Computed values

According to HSE, a Zn interstitial in hexagonal BN has a FWHM at 300 K of the luminescence from hole capture by a centre of charge 0 of 0.56 eV.
At the r2SCAN with HSE06 band edges level, a Cu-on-Zn substitution in Li2ZnSnSe4 [Pc] shows a full width at half maximum of the emission band at 300 K for electron capture at charge 0 of 0.26 eV.